CaSb2Te4 (R-3m), 121Sb Mössbauer spectrum by r²SCAN+rVV10 → isomer shift against InSb (Sb) -6.72 mm/s, quadrupole coupling (Sb) -0.31 mm/s, field gradient Vzz (Sb) 0.71 ×10²¹ V/m², field gradient's asymmetry (Sb) 0.00
Ni6GeSb (Pmm2), 121Sb Mössbauer spectrum by r2SCAN → isomer shift against InSb (Sb) 3.82 mm/s, quadrupole coupling (Sb) -0.52 mm/s, field gradient Vzz (Sb) 1.18 ×10²¹ V/m², field gradient's asymmetry (Sb) 0.65
YFe4Sb12 (Im-3), 121Sb Mössbauer spectrum by r2SCAN → isomer shift against InSb (Sb) -0.66 mm/s, quadrupole coupling (Sb) 7.77 mm/s, field gradient Vzz (Sb) -17.7 ×10²¹ V/m², field gradient's asymmetry (Sb) 0.46
La6Ge2SbSe3 (C2/m), 121Sb Mössbauer spectrum by r²SCAN+rVV10 → isomer shift against InSb (Sb) 1.12 mm/s, quadrupole coupling (Sb) -1.04 mm/s, field gradient Vzz (Sb) 2.37 ×10²¹ V/m², field gradient's asymmetry (Sb) 0.62
MoNi6Sb (Pmm2, orthorhombic), Sb-121 Mossbauer data by r2SCAN → isomer shift against InSb (Sb) 3.89 mm/s, quadrupole coupling (Sb) 0.59 mm/s, field gradient Vzz (Sb) -1.36 ×10²¹ V/m², field gradient's asymmetry (Sb) 0.28
K3SbSeS3 (R3c, rhombohedral), Sb-121 Mossbauer data by r²SCAN+rVV10 → isomer shift against InSb (Sb) 2.52 mm/s, quadrupole coupling (Sb) 0.28 mm/s, field gradient Vzz (Sb) -0.63 ×10²¹ V/m², field gradient's asymmetry (Sb) 0.00
Rb4FeSbCl12 (P4/mmm, tetragonal), Sb-121 Mossbauer data by r²SCAN+rVV10 → isomer shift against InSb (Sb) 4.50 mm/s, quadrupole coupling (Sb) 0.21 mm/s, field gradient Vzz (Sb) -0.47 ×10²¹ V/m², field gradient's asymmetry (Sb) 0.00
SnSbSe4 (C2/m, monoclinic), Sb-121 Mossbauer data by r²SCAN+rVV10 → isomer shift against InSb (Sb) -3.51 mm/s, quadrupole coupling (Sb) -0.75 mm/s, field gradient Vzz (Sb) 1.72 ×10²¹ V/m², field gradient's asymmetry (Sb) 0.32
ScNi4Sb (F-43m), 121Sb Mössbauer spectrum by r2SCAN → isomer shift against InSb (Sb) 1.63 mm/s, quadrupole coupling (Sb) -0.34 mm/s, field gradient Vzz (Sb) 0.77 ×10²¹ V/m², field gradient's asymmetry (Sb) 0.00
Cu2V3Sb(PO4)6 (P1, triclinic), Sb-121 Mossbauer data by r2SCAN → isomer shift against InSb (Sb) 10.14 mm/s, quadrupole coupling (Sb) -1.16 mm/s, field gradient Vzz (Sb) 2.65 ×10²¹ V/m², field gradient's asymmetry (Sb) 0.81
NaHgSb (P63mc, hexagonal), Sb-121 Mossbauer data by r²SCAN+rVV10 → isomer shift against InSb (Sb) -0.06 mm/s, quadrupole coupling (Sb) 0.73 mm/s, field gradient Vzz (Sb) -1.67 ×10²¹ V/m², field gradient's asymmetry (Sb) 0.00
Ca2Pd3Sb (R-3m, rhombohedral), Sb-121 Mossbauer data by r2SCAN → isomer shift against InSb (Sb) 2.09 mm/s, quadrupole coupling (Sb) -3.55 mm/s, field gradient Vzz (Sb) 8.09 ×10²¹ V/m², field gradient's asymmetry (Sb) 0.00
Hf5PdSb3 (P63/mcm, hexagonal), Sb-121 Mossbauer data by r2SCAN → isomer shift against InSb (Sb) 2.10 mm/s, quadrupole coupling (Sb) 0.78 mm/s, field gradient Vzz (Sb) -1.79 ×10²¹ V/m², field gradient's asymmetry (Sb) 0.46
Mn3Pd12Sb (P4/mmm, tetragonal), Sb-121 Mossbauer data by r2SCAN → isomer shift against InSb (Sb) 0.42 mm/s, quadrupole coupling (Sb) -0.51 mm/s, field gradient Vzz (Sb) 1.17 ×10²¹ V/m², field gradient's asymmetry (Sb) 0.00
LaCuSbO (P4/nmm), 121Sb Mössbauer spectrum by r2SCAN → isomer shift against InSb (Sb) 0.85 mm/s, quadrupole coupling (Sb) 9.01 mm/s, field gradient Vzz (Sb) -20.6 ×10²¹ V/m², field gradient's asymmetry (Sb) 0.00
Pd6Au5Sb (Immm, orthorhombic), Sb-121 Mossbauer data by r2SCAN → isomer shift against InSb (Sb) 1.17 mm/s, quadrupole coupling (Sb) 3.97 mm/s, field gradient Vzz (Sb) -9.05 ×10²¹ V/m², field gradient's asymmetry (Sb) 0.58
Sr2InSbO6 (C2/m, monoclinic), Sb-121 Mossbauer data by r2SCAN → isomer shift against InSb (Sb) 8.42 mm/s, quadrupole coupling (Sb) -0.32 mm/s, field gradient Vzz (Sb) 0.74 ×10²¹ V/m², field gradient's asymmetry (Sb) 0.74
C24H16HgMn2N4S6Sb2 (P-1), 121Sb Mössbauer spectrum by r²SCAN+rVV10 → isomer shift against InSb (Sb) -3.34 mm/s, quadrupole coupling (Sb) 13.21 mm/s, field gradient Vzz (Sb) -30.1 ×10²¹ V/m², field gradient's asymmetry (Sb) 0.44
CaAuSb (P63/mmc), 121Sb Mössbauer spectrum by r2SCAN → isomer shift against InSb (Sb) 1.52 mm/s, quadrupole coupling (Sb) 9.28 mm/s, field gradient Vzz (Sb) -21.2 ×10²¹ V/m², field gradient's asymmetry (Sb) 0.00
AuCdSb (F-43m, cubic), Sb-121 Mossbauer data by r2SCAN → isomer shift against InSb (Sb) -1.55 mm/s, quadrupole coupling (Sb) 0.00 mm/s
La2Ni4Ge3Sb (P4mm), 121Sb Mössbauer spectrum by r2SCAN → isomer shift against InSb (Sb) 1.76 mm/s, quadrupole coupling (Sb) -7.99 mm/s, field gradient Vzz (Sb) 18.2 ×10²¹ V/m², field gradient's asymmetry (Sb) 0.00
K2NaSb (P63/mmc, hexagonal), Sb-121 Mossbauer data by r²SCAN+rVV10 → isomer shift against InSb (Sb) 1.15 mm/s, quadrupole coupling (Sb) -0.31 mm/s, field gradient Vzz (Sb) 0.70 ×10²¹ V/m², field gradient's asymmetry (Sb) 0.00
Mg8Pt6Sb (R-3, rhombohedral), Sb-121 Mossbauer data by r2SCAN → isomer shift against InSb (Sb) 1.18 mm/s, quadrupole coupling (Sb) -4.42 mm/s, field gradient Vzz (Sb) 10.1 ×10²¹ V/m², field gradient's asymmetry (Sb) 0.00
CaSbF5 (C2/c), 121Sb Mössbauer spectrum by r2SCAN → isomer shift against InSb (Sb) -6.50 mm/s, quadrupole coupling (Sb) 11.41 mm/s, field gradient Vzz (Sb) -26.0 ×10²¹ V/m², field gradient's asymmetry (Sb) 0.66
Ni2HfSb (P63/mmc, hexagonal), Sb-121 Mossbauer data by r2SCAN → isomer shift against InSb (Sb) 3.37 mm/s, quadrupole coupling (Sb) -1.15 mm/s, field gradient Vzz (Sb) 2.63 ×10²¹ V/m², field gradient's asymmetry (Sb) 0.00